| formula | symmetry | theory | result |
|---|---|---|---|
| Ta<sub>2</sub>Ni<sub>3</sub>Si | P6<sub>3</sub>/mmc, #194 | r²SCAN | volume of the unit cell 154.0 Å³; number of atoms in the cell 12 |
| SnTiO<sub>4</sub> | Pmn2<sub>1</sub>, #31 | rigid-ion Morse (force field) | volume of the unit cell (Z = 2) 134.5 Å³ |